Simulation summary

HfV5CN5 (P3m1) / GFN1-xTB (tight binding) (remark: doubtful: it relaxed to a cell whose proportions differ from the given one's by over 8%) / unit cell volume 106.6 Å³ / number of atoms in the cell 12 / volume per atom 8.880 Å³
monoclinic Ca2MgMoO6 (C2/m) / PBEsol / volume of the conventional unit cell (Z = 2) 229.8 Å³
AgInS2 (R-3m) / r2SCAN / cell volume V (hexagonal axes) 239.5 Å³ / number of atoms in the cell 12 / volume per atom 19.96 Å³
cubic MgLaYAl (P-43m) / PBEsol / cell volume (16 atoms) 420.0 Å³
BiGaSe2Te (R3m) / PBE+D3(BJ) / volume of the conventional unit cell (hexagonal axes, 15 atoms) 398.3 Å³
tetragonal hafnium silicon selenide (P4/nmm) / r2SCAN / cell volume V 108.3 Å³ / number of atoms in the cell 6
monoclinic trilithium tantalate (C2/m) / MACE-MPA-0 (machine-learned potential) / unit cell volume 155.1 Å³ / number of formula units Z 2
tetragonal Ti5W (P4/mmm) / PBEsol / cell volume V (6 atoms) 98.30 Å³